First-principles data

KHgUCl6 (P-31c, No. 163) | r2SCAN+rVV10 | largest spin magnetic moment in an atom-centered sphere 1.15 μB
TiNbIn (C2/m, No. 12) | r2SCAN | V/N 18.9 Å³ per atom
IrPtBi6 (C2/m, No. 12) | r2SCAN+rVV10 | ⟨V_Bader⟩(Ir) 24.0 Å^3 | ⟨V_Bader⟩(Pt) 24.7 Å^3 | ⟨V_Bader⟩(Bi) 30.5 Å^3
BaGa3In (Fmm2, No. 42) | r2SCAN-L | DOS near E_F (about ±0.4 eV) 0.292 states/eV per atom
MoSSe (Cm), +2.25% biaxial strain in the (100) plane, other dimensions held | HSE06+D3(BJ) | computed minimum direct energy gap 1.768 eV | strain energy E_s 16.04 meV per atom | average in-plane stress (σ_xx + σ_yy)/2 (tensile > 0) 6.159 GPa
BaMo2(PO4)3 (R-3c) | HSE06 | computed band gap 0.00 eV
LiPtIO6 (P-31c, No. 163) | r2SCAN | computed band gap 2.50 eV
Rb2Ce2US6 (C2/m, No. 12) | r2SCAN+rVV10 | computed band gap 0.27 eV
GdO2 (C2/m) | r2SCAN | ρ 7.79 g/cm³ | E_hull (compound itself excluded from the hull) -18 meV per atom | cohesive energy of the solid 6.36 eV per atom
VW4Mo2 (P-1, No. 2) | r2SCAN | D(E_F) 0.40 per eV per atom
orthorhombic RuGa2 (010) covered by orthorhombic As2O5 (110) | r2SCAN+rVV10 | interfacial work of separation 2.27 J m⁻² | shortest distance across the interface 1.85 Å | interface dipole potential step ΔV 1.02 eV
TiPd7 (I4/mmm, No. 139) | EAM (force field) | polycrystalline shear modulus in the Voigt-Reuss-Hill approximation 39.83 GPa | Young's modulus (Voigt–Reuss–Hill average) 110.6 GPa | C11 191.9 GPa | C12 148.8 GPa | C13 151.2 GPa | C33 194.8 GPa
fluorite-type PtGa2 (Fm-3m, No. 225), uniaxial strain ∥ [001]: +2%, transverse dimensions constant | TPSS | computed band gap 0.00 eV; vs lab value: unstrained PtGa2 (CaF2 type, Fm-3m): band gap 0 eV (a metal, no gap)
SrMg3Ni (Pm-3m, No. 221) | r2SCAN | ⟨V_Bader⟩(Sr) 23.5 Å^3 | ⟨V_Bader⟩(Mg) 12.9 Å^3 | ⟨V_Bader⟩(Ni) 61.3 Å^3
barium ethanedioate (BaC2O4) (P-1, No. 2) | r2SCAN | zz component of the Ba electric-field-gradient tensor in its principal axis system 9.90 ×10²¹ V/m² | Ba-site field-gradient asymmetry parameter 0.24 | modulus of the barium nuclear quadrupole coupling e²Qq/h 56.5 MHz | highest ν_NQR(Ba) 28.5 MHz
Sc4V23PdGe24 (C2, No. 5) | r2SCAN | largest site-resolved magnetic moment 0.75 μB | volume magnetization μ_0M 0.00 T | absolute value of the spin polarization at E_F 2 %